With SG4, we obtain for Ti<sub>4</sub>Au<sub>4</sub>Al<sub>3</sub>In (space group Imm2) a volume of the unit cell of 395.1 Å³ and a number of formula units Z of 2. With DFT-r2SCAN, we obtain for BeCd<sub>3</sub>HgS<sub>5</sub> (space group P1) a volume of the unit cell (Z = 1) of 228.1 Å³. With PET-OMat-S (machine-learned potential), we obtain for GeSi<sub>3</sub> (space group P-4m2) a volume of the unit cell (4 atoms) of 84.51 Å³. With MS2, we obtain for CsKS (space group F-43m) a volume of the unit cell of 479.1 Å³ and a number of atoms in the cell of 12. Calculations on MgHg<sub>4</sub>SeTe<sub>4</sub> (space group Imm2) with HISS yield a volume of the unit cell of 659.0 Å³, a number of formula units Z of 2 and a volume per atom of 32.95 Å³. Calculations on KSrTlCl<sub>6</sub> (space group P312) with DFT-PBEsol yield a volume of the unit cell (Z = 1) of 292.5 Å³. With rev-vdW-DF2, we obtain for SbNSe (space group P2<sub>1</sub>/c) a volume of the unit cell of 372.9 Å³ and a number of formula units Z of 4. With DFT-PBEsol, we obtain for BaZn (space group Cmcm) a volume of the unit cell of 262.8 Å³, a number of formula units Z of 4 and a volume per atom of 32.85 Å³. Calculations on Sr<sub>2</sub>IrPtSi<sub>2</sub> (space group P-4m2) with PET-MAD-S 1.6 (machine-learned potential) yield a volume of the unit cell (6 atoms) of 154.0 Å³. Calculations on Nb4AuSiC2 (space group P-6m2) with DFT-r2SCAN yield a volume of the unit cell of 116.0 Å³ and a number of atoms in the cell of 8. Calculations on D019 MoIr<sub>3</sub> with revTPSS yield a volume of the unit cell (8 atoms) of 114.2 Å³. Calculations on P2S2Se (space group Immm) with MS-B86bl yield a volume of the unit cell (10 atoms) of 186.4 Å³ and a volume per atom of 18.64 Å³.